- cubic Ni<sub>3</sub>SnN (Pm-3m, no. 221), +3% equibiaxial strain in (111), other strain components zero: PBEsol+DMFT electronic specific heat coefficient C<sub>el</sub>/T 13.365 mJ/(mol K²)
- LuNiGa5 (P4/mmm): PBEsol+DMFT electronic specific heat coefficient C<sub>el</sub>/T 5.782 mJ/(mol K²)
- tetragonal Sc<sub>2</sub>CrNi<sub>9</sub> (P4/mmm, no. 123): PBEsol+DMFT electronic specific heat coefficient C<sub>el</sub>/T 53.39 mJ/(mol K²)
- hexagonal YPd<sub>2</sub>Al (P6<sub>3</sub>/mmc, no. 194), +2% equibiaxial strain in (0001), other strain components zero: PBEsol+DMFT electronic specific heat coefficient C<sub>el</sub>/T 4.708 mJ/(mol K²)
- hexagonal RuRh (P-6m2, no. 187): PBEsol+DMFT electronic specific heat coefficient C<sub>el</sub>/T 6.392 mJ/(mol K²)
- hexagonal Ni<sub>5</sub>Cu (P-6m2, no. 187), +1.5% equibiaxial strain in (0001): PBEsol+DMFT electronic specific heat coefficient C<sub>el</sub>/T 136.26 mJ/(mol K²)
- BaSrNiSbO6 (F-43m), +2% biaxial strain in the (001) plane: PBEsol+DMFT electronic specific heat coefficient C<sub>el</sub>/T 12.70 mJ/(mol K²)
- rhombohedral IrCoGe<sub>2</sub>Si<sub>2</sub> (R-3m, no. 166): PBEsol+DMFT electronic specific heat coefficient C<sub>el</sub>/T 5.202 mJ/(mol K²)
- tetragonal FeCu<sub>2</sub>Ga (P4/mmm, no. 123), constrained to the FeNi<sub>2</sub>Ga lattice: PBEsol+DMFT electronic specific heat coefficient C<sub>el</sub>/T 49.36 mJ/(mol K²)
- cubic W<sub>3</sub>Cr (Fm-3m, no. 225): PBEsol+DMFT electronic specific heat coefficient C<sub>el</sub>/T 5.964 mJ/(mol K²)
- chromium gallium carbide MAX phase (Cr2GaC): PBEsol+DMFT electronic specific heat coefficient C<sub>el</sub>/T 10.520 mJ/(mol K²); vs experiment: Sommerfeld coefficient 20.248 mJ/(mol K²) (Cr2AlC type, specific heat)
- Ti2AgAu (P2/m), 2 + 2 superlattice: PBEsol+DMFT electronic specific heat coefficient C<sub>el</sub>/T 27.656 mJ/(mol K²)
- Cr4Zn2CS (P-3m1): PBEsol+DMFT (remark: not the ground state) electronic specific heat coefficient C<sub>el</sub>/T 104.40 mJ/(mol K²)
- NbMo2C2 (R-3m): PBEsol+DMFT electronic specific heat coefficient C<sub>el</sub>/T 6.660 mJ/(mol K²)
- 3R-niobium diselenide (NbSe2) (R3m, no. 160): PBEsol+DMFT electronic specific heat coefficient C<sub>el</sub>/T 7.938 mJ/(mol K²); vs experiment: NbSe2 (P63/mmc): Sommerfeld coefficient 20.49 mJ/(mol K²)
- Mn4ZnGaC2 (P-6m2): PBEsol+DMFT electronic specific heat coefficient C<sub>el</sub>/T 189.84 mJ/(mol K²)
- tetragonal Ni<sub>2</sub>AgSi (P4/mmm, no. 123): PBEsol+DMFT electronic specific heat coefficient C<sub>el</sub>/T 4.156 mJ/(mol K²)
- hexagonal FePdS<sub>2</sub> (P-6m2, no. 187), under an applied pressure of 16 GPa: PBEsol+DMFT electronic specific heat coefficient C<sub>el</sub>/T 9.860 mJ/(mol K²)
- orthorhombic RuW<sub>2</sub>C<sub>2</sub>N (Amm2, no. 38): PBEsol+DMFT electronic specific heat coefficient C<sub>el</sub>/T 4.692 mJ/(mol K²)
- orthorhombic VW (Imma, no. 74): PBEsol+DMFT electronic specific heat coefficient C<sub>el</sub>/T 4.494 mJ/(mol K²)
- tetragonal CuTi<sub>2</sub>Sb<sub>3</sub> (P-4m2, no. 115): PBEsol+DMFT electronic specific heat coefficient C<sub>el</sub>/T 15.168 mJ/(mol K²)
- cubic VRuAgZn (F-43m, no. 216), constrained to the VRuRhZn lattice: PBEsol+DMFT electronic specific heat coefficient C<sub>el</sub>/T 18.132 mJ/(mol K²)
- tetragonal AgCrRh<sub>2</sub> (P4/mmm, no. 123): PBEsol+DMFT electronic specific heat coefficient C<sub>el</sub>/T 15.024 mJ/(mol K²)
- ZrPd2In (Fm-3m): PBEsol+DMFT electronic specific heat coefficient C<sub>el</sub>/T 6.416 mJ/(mol K²)
- hexagonal W<sub>2</sub>Ir<sub>3</sub>Co<sub>3</sub> (P-6m2, no. 187), -1.5% equibiaxial strain in (11-20): PBEsol+DMFT electronic specific heat coefficient C<sub>el</sub>/T 22.976 mJ/(mol K²)
- rhombohedral Ca<sub>2</sub>Ni<sub>3</sub>P (R-3m, no. 166): PBEsol+DMFT electronic specific heat coefficient C<sub>el</sub>/T 7.542 mJ/(mol K²)
- Mg<sub>2</sub>ZrTi, film, in (110) orientation,, ca. 8 Å thick, outermost magnesium exchanged for silver: PBEsol+DMFT electronic specific heat coefficient C<sub>el</sub>/T 13.960 mJ/(mol K²)
- Co4NiCu3 (R-3m), at 5 GPa: PBEsol+DMFT electronic specific heat coefficient C<sub>el</sub>/T 127.04 mJ/(mol K²)
- orthorhombic CaVSe<sub>3</sub> (Pnma, no. 62): PBEsol+DMFT electronic specific heat coefficient C<sub>el</sub>/T 34.955 mJ/(mol K²)
- Ni6In2SnSb (P-6m2): PBEsol+DMFT electronic specific heat coefficient C<sub>el</sub>/T 18.48 mJ/(mol K²)
- orthorhombic V<sub>2</sub>Fe (Fddd, no. 70): PBEsol+DMFT electronic specific heat coefficient C<sub>el</sub>/T 6.948 mJ/(mol K²)
- MgVCo2 (P4/mmm), (110) surface, 8.1 Å film: PBEsol+DMFT electronic specific heat coefficient C<sub>el</sub>/T 10.192 mJ/(mol K²)